First-principles data

Q: What does r²SCAN give for Ag2MnGeS4 (Pna21, orthorhombic)?
A: The energy above the convex hull is 0.0 meV per atom, the atomization energy per atom is 3.60 eV atom⁻¹ and the crystallographic density D_x is 4.42 g/cc.